formula	space group	case	method	remark	result	measured
Zn9SrBa2	R-3m, rhombohedral	-	r2SCAN	-	volumetric mass density 5.88 g/cm3	-
RuInO4	P2/c, monoclinic	-	r2SCAN	-	volumetric mass density 6.65 g/cm3; decomposition energy ΔEd (compound minus competing phases) -2 meV per atom; energy of cohesion 4.72 eV/atom	-
Mg2B	P-3m1, trigonal	-	r2SCAN	-	volumetric mass density 2.07 g/cm3; decomposition energy ΔEd (compound minus competing phases) 22 meV per atom; density of states at the Fermi level 0.27 per eV per atom	-
Al2Fe2YC	P4/mmm, tetragonal	-	PBEsol	-	volumetric mass density 5.52 g/cm3; decomposition energy ΔEd (compound minus competing phases) 38 meV per atom; density of states at the Fermi level 0.49 per eV per atom	-
Al0.48La0.34Hf0.18O0.667N0.615 glass	-	-	r2SCAN+rVV10	a learned potential made the glass	gravimetric density 5.740 g/cm3; elastic modulus 117.719 GPa; average coordination number of the cations 5.129; average bond length d_avg 2.202 Å; ΔE_form -2.500 eV/atom	-
ordered W0.25Mo0.75	Pm-3n, cubic	-	r2SCAN	-	volumetric mass density 12.28 g/cm3; decomposition energy ΔEd (compound minus competing phases) 105 meV per atom; energy of cohesion 6.11 eV/atom; density of states at the Fermi level 0.45 per eV per atom	-
70TeO2-20WO3-10La2O3 glass (mol%)	-	-	r2SCAN+rVV10	a learned potential made the glass	specific mass 5.93 g/cm3	-
VBaO3	P6_3/mmc, hexagonal	-	PBEsol	-	volumetric mass density 6.23 g/cm3; decomposition energy ΔEd (compound minus competing phases) 46 meV per atom; density of states at the Fermi level 0.35 per eV per atom	-
Re2NbTi	Fm-3m, cubic	-	r2SCAN	-	volumetric mass density 13.65 g/cm3; decomposition energy ΔEd (compound minus competing phases) -13 meV per atom; energy of cohesion 6.99 eV/atom; density of states at the Fermi level 0.49 per eV per atom	-
SrLiAs	P-6m2, hexagonal	-	r2SCAN	-	volumetric mass density 3.89 g/cm3; decomposition energy ΔEd (compound minus competing phases) 91 meV per atom; energy of cohesion 3.20 eV/atom	-
Cu2AuAlS4	I-42m	-	r2SCAN	-	volumetric mass density 5.23 g/cm3	-
CuLaTe2	Pnma, orthorhombic	-	r2SCAN+rVV10	-	volumetric mass density 6.08 g/cm3; decomposition energy ΔEd (compound minus competing phases) 120 meV per atom; energy of cohesion 4.43 eV/atom	-
PdTaY2S6	Pnnm, orthorhombic	-	r2SCAN+rVV10	-	volumetric mass density 5.37 g/cm3; decomposition energy ΔEd (compound minus competing phases) 136 meV per atom; energy of cohesion 5.53 eV/atom; density of states at the Fermi level 0.18 per eV per atom	-
amorphous Al52Zr20Si19Mg9 oxide	-	-	r2SCAN+rVV10	a learned potential made the glass	specific mass 3.52 g/cm3	-
OsRe3Sc2	P6_3/mmc, hexagonal	-	r2SCAN	-	volumetric mass density 13.70 g/cm3; decomposition energy ΔEd (compound minus competing phases) -7 meV per atom; energy of cohesion 6.87 eV/atom; density of states at the Fermi level 0.90 per eV per atom	-
As2O5	C2/c	no spin	r2SCAN	-	volumetric mass density 4.79 g/cm3; energy of cohesion 3.98 eV/atom	As2O5 (P212121): cohesive energy = 4.0329 eV per atom (0 K); As2O5 (amorphous): density = 4.32 g/cm³ (298 K)